Calculated properties

1. BaB2S4 (space group Cc), at 600 K: r²SCAN cubic anharmonic force as a percentage of the harmonic force at classical thermal displacements 20, percent 4-phonon contribution to τ⁻¹ of heat-carrying phonons 23, wave-like tunneling share of κ_L in percent 25
2. BP (space group No. 166), at 600 K: r²SCAN cubic anharmonic force as a percentage of the harmonic force at classical thermal displacements 15, percent 4-phonon contribution to τ⁻¹ of heat-carrying phonons 6, wave-like tunneling share of κ_L in percent 0.00
3. B5CdEuO10 (space group No. 14), at 600 K: r²SCAN cubic anharmonic force as a percentage of the harmonic force at classical thermal displacements 16, percent 4-phonon contribution to τ⁻¹ of heat-carrying phonons 9, wave-like tunneling share of κ_L in percent 39
4. ordered Mg0.5Hg0.5SiP2 (space group No. 82), at 600 K: r²SCAN cubic anharmonic force as a percentage of the harmonic force at classical thermal displacements 23, percent 4-phonon contribution to τ⁻¹ of heat-carrying phonons 26, wave-like tunneling share of κ_L in percent 7
5. Br2CdO2Pb2 (space group No. 12), at 300 K: r²SCAN+rVV10 cubic anharmonic force as a percentage of the harmonic force at classical thermal displacements 20, percent 4-phonon contribution to τ⁻¹ of heat-carrying phonons 13, wave-like tunneling share of κ_L in percent 5
6. α-quartz-type FeO4P, at 300 K: r²SCAN+U cubic anharmonic force as a percentage of the harmonic force at classical thermal displacements 15
7. CuFeO3SSr2 (space group No. 129), at 300 K: r²SCAN cubic anharmonic force as a percentage of the harmonic force at classical thermal displacements 17, percent 4-phonon contribution to τ⁻¹ of heat-carrying phonons 17, wave-like tunneling share of κ_L in percent 13
8. Mg2HfO4 (space group Fd-3m), at 300 K: r²SCAN cubic anharmonic force as a percentage of the harmonic force at classical thermal displacements 16, percent 4-phonon contribution to τ⁻¹ of heat-carrying phonons 3, wave-like tunneling share of κ_L in percent 4
9. MgMoO4 (space group No. 63), at 600 K: r²SCAN cubic anharmonic force as a percentage of the harmonic force at classical thermal displacements 19, percent 4-phonon contribution to τ⁻¹ of heat-carrying phonons 13, wave-like tunneling share of κ_L in percent 12
10. AlInMoO6 (space group No. 102), at 600 K: r²SCAN cubic anharmonic force as a percentage of the harmonic force at classical thermal displacements 19, percent 4-phonon contribution to τ⁻¹ of heat-carrying phonons 8, wave-like tunneling share of κ_L in percent 24
11. LiZn(CO3)(OH) (space group No. 31), at 300 K: r²SCAN cubic anharmonic force as a percentage of the harmonic force at classical thermal displacements 15
12. Cu2O5W (space group No. 12), at 300 K: r²SCAN cubic anharmonic force as a percentage of the harmonic force at classical thermal displacements 16, percent 4-phonon contribution to τ⁻¹ of heat-carrying phonons 29, wave-like tunneling share of κ_L in percent 28
13. Ca4Sb2Te (space group No. 122), at 300 K: r²SCAN+rVV10 cubic anharmonic force as a percentage of the harmonic force at classical thermal displacements 18, percent 4-phonon contribution to τ⁻¹ of heat-carrying phonons 5, wave-like tunneling share of κ_L in percent 12
14. L12 CuNi3, at 600 K: r²SCAN cubic anharmonic force as a percentage of the harmonic force at classical thermal displacements 22, percent 4-phonon contribution to τ⁻¹ of heat-carrying phonons 24, wave-like tunneling share of κ_L in percent 3
15. NiHfCl6 (space group P-31c), at 300 K: r²SCAN+U+rVV10 cubic anharmonic force as a percentage of the harmonic force at classical thermal displacements 19, percent 4-phonon contribution to τ⁻¹ of heat-carrying phonons 11, wave-like tunneling share of κ_L in percent 5
16. NiO3V (space group No. 2), at 600 K: r²SCAN+U cubic anharmonic force as a percentage of the harmonic force at classical thermal displacements 21, percent 4-phonon contribution to τ⁻¹ of heat-carrying phonons 9, wave-like tunneling share of κ_L in percent 11
17. CrGaO6Te (space group No. 102), at 300 K: r²SCAN+U cubic anharmonic force as a percentage of the harmonic force at classical thermal displacements 12, percent 4-phonon contribution to τ⁻¹ of heat-carrying phonons 3, wave-like tunneling share of κ_L in percent 1
18. F15FeZr3 (space group No. 167), at 300 K: r²SCAN+U cubic anharmonic force as a percentage of the harmonic force at classical thermal displacements 16, percent 4-phonon contribution to τ⁻¹ of heat-carrying phonons 11, wave-like tunneling share of κ_L in percent 27
19. AlBCu2S4 (space group No. 82), at 300 K: r²SCAN cubic anharmonic force as a percentage of the harmonic force at classical thermal displacements 17, percent 4-phonon contribution to τ⁻¹ of heat-carrying phonons 10, wave-like tunneling share of κ_L in percent 2
20. F9Ga2In (space group No. 150), at 600 K: r²SCAN cubic anharmonic force as a percentage of the harmonic force at classical thermal displacements 27, percent 4-phonon contribution to τ⁻¹ of heat-carrying phonons 21, wave-like tunneling share of κ_L in percent 30
21. Ba3CeZrS6 (space group R-3c), at 300 K: r²SCAN+rVV10 cubic anharmonic force as a percentage of the harmonic force at classical thermal displacements 17, percent 4-phonon contribution to τ⁻¹ of heat-carrying phonons 5, wave-like tunneling share of κ_L in percent 9
22. brownmillerite Ca2FeGaO5, at 300 K: r²SCAN+U cubic anharmonic force as a percentage of the harmonic force at classical thermal displacements 17, percent 4-phonon contribution to τ⁻¹ of heat-carrying phonons 8, wave-like tunneling share of κ_L in percent 23
23. Ba2BiInSe5 (space group Cmc21), at 300 K: r²SCAN+rVV10 cubic anharmonic force as a percentage of the harmonic force at classical thermal displacements 22, percent 4-phonon contribution to τ⁻¹ of heat-carrying phonons 8, wave-like tunneling share of κ_L in percent 11
24. pseudobrookite O5Sc2Ti, at 300 K: r²SCAN cubic anharmonic force as a percentage of the harmonic force at classical thermal displacements 14, percent 4-phonon contribution to τ⁻¹ of heat-carrying phonons 8, wave-like tunneling share of κ_L in percent 8
25. Ca3O6RhY (space group No. 167), at 600 K: r²SCAN cubic anharmonic force as a percentage of the harmonic force at classical thermal displacements 20, percent 4-phonon contribution to τ⁻¹ of heat-carrying phonons 19, wave-like tunneling share of κ_L in percent 37
26. Bi2IO4Sm (space group No. 123), at 600 K: r²SCAN cubic anharmonic force as a percentage of the harmonic force at classical thermal displacements 22, percent 4-phonon contribution to τ⁻¹ of heat-carrying phonons 22, wave-like tunneling share of κ_L in percent 11
27. paraelectric SbSI (space group Pnma), at 300 K: r²SCAN+rVV10 cubic anharmonic force as a percentage of the harmonic force at classical thermal displacements 17, percent 4-phonon contribution to τ⁻¹ of heat-carrying phonons 14, wave-like tunneling share of κ_L in percent 7
28. BaK2O7Ta2 (space group No. 139), at 300 K: r²SCAN cubic anharmonic force as a percentage of the harmonic force at classical thermal displacements 15, percent 4-phonon contribution to τ⁻¹ of heat-carrying phonons 11, wave-like tunneling share of κ_L in percent 6
29. rutile GeO2 (space group No. 136), at 600 K: r²SCAN cubic anharmonic force as a percentage of the harmonic force at classical thermal displacements 15, percent 4-phonon contribution to τ⁻¹ of heat-carrying phonons 5, wave-like tunneling share of κ_L in percent 2
30. GaLaTe2 (space group No. 11), at 300 K: r²SCAN+rVV10 cubic anharmonic force as a percentage of the harmonic force at classical thermal displacements 19, percent 4-phonon contribution to τ⁻¹ of heat-carrying phonons 21, wave-like tunneling share of κ_L in percent 15
31. F11PrZr2 (space group No. 72), at 300 K: r²SCAN cubic anharmonic force as a percentage of the harmonic force at classical thermal displacements 17, percent 4-phonon contribution to τ⁻¹ of heat-carrying phonons 27, wave-like tunneling share of κ_L in percent 47
32. Cr4CuMgSe8 (space group No. 216), at 600 K: r²SCAN cubic anharmonic force as a percentage of the harmonic force at classical thermal displacements 26, percent 4-phonon contribution to τ⁻¹ of heat-carrying phonons 12, wave-like tunneling share of κ_L in percent 5